{"compound": "AgCu₂GeSe₄", "space_group": "I4̄2m, #121", "method": "r²SCAN", "silver 4d occupation number per atom": 9.8, "barycentre of the filled part of the Ag 4d band referenced to the Fermi energy [eV]": -3.68, "copper 3d occupation number per atom": 9.7, "barycentre of the filled part of the Cu 3d band referenced to the Fermi energy [eV]": -2.09, "germanium 4s occupation number per atom": 1.4, "barycentre of the filled part of the Ge 4s band referenced to the Fermi energy [eV]": -9.74}
{"compound": "Ba2In3Ga4Ge", "space_group": "P-4m2", "method": "r²SCAN", "gallium 4s occupation number per atom": 1.2, "barycentre of the filled part of the Ga 4s band referenced to the Fermi energy [eV]": -6.30, "gallium 4p occupation number per atom": 2.3, "barycentre of the filled part of the Ga 4p band referenced to the Fermi energy [eV]": -3.08, "germanium 4s occupation number per atom": 1.5, "barycentre of the filled part of the Ge 4s band referenced to the Fermi energy [eV]": -7.97}
{"compound": "Heusler Ru2TaGa", "space_group": "Fm-3m", "method": "r²SCAN", "gallium 4p occupation number per atom": 2.3, "barycentre of the filled part of the Ga 4p band referenced to the Fermi energy [eV]": -4.48}
{"compound": "Cs₂CdZn₂O₄", "space_group": "C2/m, #12", "method": "r²SCAN", "oxygen 2p occupation number per atom": 5.3, "occupied O 2p band centre relative to the VBM [eV]": -2.13}
{"compound": "Ag₂ZnP₂S₆", "space_group": "C2/c, #15", "method": "r²SCAN+rVV10", "silver 4d occupation number per atom": 9.8, "occupied Ag 4d band centre relative to the VBM [eV]": -2.99, "zinc 3d occupation number per atom": 10, "occupied Zn 3d band centre relative to the VBM [eV]": -6.42, "phosphorus 3p occupation number per atom": 2.9, "sulfur 3p occupation number per atom": 4.7}
{"compound": "EuNi₉Si₂", "space_group": "I4₁/amd, #141", "method": "r²SCAN", "europium 5d occupation number per atom": 2.2, "barycentre of the filled part of the Eu 5d band referenced to the Fermi energy [eV]": -3.04, "europium 4f occupation number per atom": 6.7, "barycentre of the filled part of the Eu 4f band referenced to the Fermi energy [eV]": -0.40, "nickel 3d occupation number per atom": 8.9, "barycentre of the filled part of the Ni 3d band referenced to the Fermi energy [eV]": -1.97}
{"compound": "tribarium tungstate", "space_group": "P1, #1", "method": "r²SCAN", "barium 5p occupation number per atom": 5.9, "occupied Ba 5p band centre relative to the VBM [eV]": -10.74, "tungsten 5d occupation number per atom": 3.1, "occupied W 5d band centre relative to the VBM [eV]": -3.74, "oxygen 2p occupation number per atom": 5.1, "occupied O 2p band centre relative to the VBM [eV]": -1.77}
{"compound": "1T-titanium(IV) selenide", "method": "r²SCAN+rVV10", "titanium 3d occupation number per atom": 2.7, "barycentre of the filled part of the Ti 3d band referenced to the Fermi energy [eV]": -3.00, "selenium 4p occupation number per atom": 4.5, "barycentre of the filled part of the Se 4p band referenced to the Fermi energy [eV]": -3.02}
{"compound": "Ba₂SrF₈", "space_group": "C2/m, #12", "method": "r²SCAN", "barium 5p occupation number per atom": 5.9, "occupied Ba 5p band centre relative to the VBM [eV]": -8.36, "fluorine 2p occupation number per atom": 5.6, "occupied F 2p band centre relative to the VBM [eV]": -1.35}
{"compound": "tetragonal BaPbO3", "space_group": "I4/mcm", "method": "r²SCAN", "barium 5p occupation number per atom": 5.9, "occupied Ba 5p band centre relative to the VBM [eV]": -10.41, "lead 6s occupation number per atom": 0.9, "occupied Pb 6s band centre relative to the VBM [eV]": -6.85, "lead 6p occupation number per atom": 0.9, "occupied Pb 6p band centre relative to the VBM [eV]": -3.15}
{"compound": "In₅AtBr₄", "space_group": "C2/m, #12", "method": "r²SCAN+rVV10", "indium 5s occupation number per atom": 1.8, "occupied In 5s band centre relative to the VBM [eV]": -3.53, "indium 5p occupation number per atom": 1.0, "astatine 6p occupation number per atom": 5.1, "occupied At 6p band centre relative to the VBM [eV]": -2.42, "bromine 4p occupation number per atom": 5.3}
{"compound": "Fr₃Hg₂F₇", "space_group": "I4/mmm, #139", "method": "r²SCAN", "mercury 5d occupation number per atom": 9.9, "occupied Hg 5d band centre relative to the VBM [eV]": -4.30, "fluorine 2p occupation number per atom": 5.8, "occupied F 2p band centre relative to the VBM [eV]": -2.37}
{"compound": "HoIrIn", "space_group": "P6̄2m, #189", "method": "r²SCAN", "indium 5p occupation number per atom": 2.1, "barycentre of the filled part of the In 5p band referenced to the Fermi energy [eV]": -3.07}
{"compound": "Mn4OF6", "space_group": "P63mc", "method": "r²SCAN+U", "manganese 3d occupation number per atom": 5.1, "occupied Mn 3d band centre relative to the VBM [eV]": -2.33, "oxygen 2p occupation number per atom": 5.3, "occupied O 2p band centre relative to the VBM [eV]": -2.79, "fluorine 2p occupation number per atom": 5.7, "occupied F 2p band centre relative to the VBM [eV]": -4.92}
{"compound": "FeNi₂PtN", "space_group": "P4/mmm, #123", "method": "r²SCAN", "iron 3d occupation number per atom": 6.4, "barycentre of the filled part of the Fe 3d band referenced to the Fermi energy [eV]": -3.78, "nickel 3d occupation number per atom": 8.7, "barycentre of the filled part of the Ni 3d band referenced to the Fermi energy [eV]": -2.08, "platinum 5d occupation number per atom": 9.1, "barycentre of the filled part of the Pt 5d band referenced to the Fermi energy [eV]": -3.28}
{"compound": "K₂FeS₂F", "space_group": "P3̄m1, #164", "method": "r²SCAN", "potassium 3p occupation number per atom": 6.0, "occupied K 3p band centre relative to the VBM [eV]": -13.81, "iron 3d occupation number per atom": 6.1, "occupied Fe 3d band centre relative to the VBM [eV]": -4.38, "sulfur 3p occupation number per atom": 5.0, "occupied S 3p band centre relative to the VBM [eV]": -2.32}
{"compound": "Ho₅YN₆", "space_group": "C2/m, #12", "method": "r²SCAN", "holmium 5d occupation number per atom": 1.4, "occupied Ho 5d band centre relative to the VBM [eV]": -2.09, "yttrium 4d occupation number per atom": 1.4, "occupied Y 4d band centre relative to the VBM [eV]": -2.06, "nitrogen 2p occupation number per atom": 4.2, "occupied N 2p band centre relative to the VBM [eV]": -1.88}
{"compound": "Sr₂AgZn", "space_group": "Amm2, #38", "method": "r²SCAN", "silver 4d occupation number per atom": 9.9, "barycentre of the filled part of the Ag 4d band referenced to the Fermi energy [eV]": -5.09, "zinc 3d occupation number per atom": 10, "barycentre of the filled part of the Zn 3d band referenced to the Fermi energy [eV]": -7.42}
{"compound": "La₄COS₂", "space_group": "P2/m, #10", "method": "r²SCAN", "oxygen 2p occupation number per atom": 4.8, "barycentre of the filled part of the O 2p band referenced to the Fermi energy [eV]": -4.70, "sulfur 3p occupation number per atom": 4.5, "barycentre of the filled part of the S 3p band referenced to the Fermi energy [eV]": -4.21}
{"compound": "Zr₂Mn₂Sn", "space_group": "Cmmm, #65", "method": "r²SCAN", "zirconium 4d occupation number per atom": 3.3, "barycentre of the filled part of the Zr 4d band referenced to the Fermi energy [eV]": -1.93, "manganese 3d occupation number per atom": 5.6, "barycentre of the filled part of the Mn 3d band referenced to the Fermi energy [eV]": -2.98, "tin 5s occupation number per atom": 1.4, "barycentre of the filled part of the Sn 5s band referenced to the Fermi energy [eV]": -8.07}
{"compound": "RbTlNpTe₃", "space_group": "P2₁/m, #11", "method": "r²SCAN+rVV10", "neptunium 5f occupation number per atom": 4.1, "barycentre of the filled part of the Np 5f band referenced to the Fermi energy [eV]": -0.84, "tellurium 5s occupation number per atom": 1.7, "barycentre of the filled part of the Te 5s band referenced to the Fermi energy [eV]": -10.41, "tellurium 5p occupation number per atom": 4.4, "barycentre of the filled part of the Te 5p band referenced to the Fermi energy [eV]": -1.92}
{"compound": "Ba₃TeO₄Br₂", "space_group": "Amm2, #38", "method": "r²SCAN+rVV10", "bromine 4p occupation number per atom": 5.8, "occupied Br 4p band centre relative to the VBM [eV]": -2.17, "oxygen 2p occupation number per atom": 5.2, "occupied O 2p band centre relative to the VBM [eV]": -1.82}
{"compound": "Y₂Mn₁₂GaGe₁₁", "space_group": "P6mm, #183", "method": "r²SCAN", "gallium 4p occupation number per atom": 2.3, "barycentre of the filled part of the Ga 4p band referenced to the Fermi energy [eV]": -2.96, "germanium 4s occupation number per atom": 1.4, "barycentre of the filled part of the Ge 4s band referenced to the Fermi energy [eV]": -8.93, "germanium 4p occupation number per atom": 3.0, "barycentre of the filled part of the Ge 4p band referenced to the Fermi energy [eV]": -3.46}
{"compound": "MnHCl3", "space_group": "P-1", "method": "r²SCAN+U+rVV10", "manganese 3d occupation number per atom": 5.2, "occupied Mn 3d band centre relative to the VBM [eV]": -2.91, "hydrogen 1s occupation number per atom": 0.4, "occupied H 1s band centre relative to the VBM [eV]": -6.32, "chlorine 3p occupation number per atom": 5.5, "occupied Cl 3p band centre relative to the VBM [eV]": -2.67}